Calculated properties

Al6ZnAg3 (P-3m1) was studied in r²SCAN, where its unscreened plasma energy of free electrons equals 6.78 eV, its least unscreened plasma energy over polarisations equals 6.26 eV, its lowest plasmon equals 12.56 eV, its plasmonic quality −ε1/ε2 at 633 nm equals 1.3, its sunlight absorbed by an opaque piece equals 17 % and its daylight through a 10 nm film equals 12 %.
Within r²SCAN, AuPt9Ti2 (P4/mmm) is found to have a bulk modulus of 245 GPa.
Within DFT-LDA, BaGaAs (P3m1) is found to have an elastic constant C44 of 41.56 GPa, a Poisson's ratio (Hill average) of 0.276, a longitudinal speed of sound in a polycrystal of 3.717 km/s, a transverse speed of sound in a polycrystal of 2.067 km/s and an elastic Debye temperature of 228.9 K.
Within HSE, Ga2MnCu3Se6 (Fdd2) is found to have a calculated gap of one spin of 2.09 eV.
Within r2SCAN+rVV10, Sn4TeSe4 (I4/m) is found to have a shear modulus of 17.5 GPa, a Young's modulus of 46.5 GPa, a Poisson ratio of 0.33, a density of 5.99 g/cm³, a hydrostatic bulk modulus of 44.6 GPa and a universal anisotropy index of 1.9.
Pd2Ba2Ge (Fdd2) was studied in r²SCAN, where its calculated band gap equals 0.0 eV.
ZrSiS(001) (P4/nmm) was studied in r2SCAN+rVV10, where its surface energy equals 0.6 J/m².
Within r²SCAN, TiHf4Sc (C2) is found to have an elastic constant (C44) of 59.0 GPa, an elastic constant (C55) of 59.7 GPa, an elastic constant (C66) of 57.5 GPa, an elastic constant (C15) of -0.3 GPa, an elastic constant (C25) of -1.0 GPa and an elastic constant (C35) of -0.6 GPa.
Within r²SCAN, Ca3NF3 (Pm-3m) (at 300 K) is found to have a lattice thermal conductivity of 13 W/(m K), an isotopically pure lattice thermal conductivity of 13 W/(m K), a lattice thermal conductivity in 100 nm grains of 7.9 W/(m K), a lattice thermal diffusivity of 5.6 mm²/s, an isochoric heat capacity of 2.32 MJ/(m³ K) and a heat capacity weighted anharmonic linewidth percent of frequency of 2.5.
Zn6Pt2Mg (C2/m) was studied in r²SCAN, where its mean Bader charge (Mg) equals 1.61 e, its mean Bader charge (Pt) equals -1.39 e and its mean Bader charge (Zn) equals 0.19 e.
Sr2U2O7 (Imma) was studied in HSE, where its sizes of the largest moments within atomic spheres (U) equals 0.87 μB.
VNa2RbCl6 (R3) was studied in r2SCAN+U+rVV10, where its calculated band gap equals 1.6 eV.
Within r²SCAN, CaAg2Ga5 (Immm) is found to have an interband ε2 (0.5 eV) of 70, an interband ε2 (0.75 eV) of 41, an interband ε2 (1 eV) of 50, an interband ε2 (1.25 eV) of 52, an interband ε2 (1.5 eV) of 45 and an interband ε2 (2 eV) of 31.
InIr2La5 (I4/mcm) was studied in r²SCAN, where its states at the Fermi level per eV per atom of its element (La 5d) equals 0.97, its states at the Fermi level per eV per atom of its element (La 4f) equals 0.10, its states at the Fermi level per eV per atom of its element (Ir 5d) equals 0.23, its states at the Fermi level per eV per atom of its element (In 5s) equals 0.029 and its states at the Fermi level per eV per atom of its element (In 5p) equals 0.73.
Within r2SCAN+U, VCrIn2O6 (R3) is found to have an elastic constant (C15) of -13.5 GPa.
Ga6Cu6Y (Immm) was studied in r²SCAN, where its states at the Fermi level per eV per atom of its element (Y 4d) equals 0.50, its states at the Fermi level per eV per atom of its element (Cu 3d) equals 0.077, its states at the Fermi level per eV per atom of its element (Ga 4s) equals 0.042 and its states at the Fermi level per eV per atom of its element (Ga 4p) equals 0.21.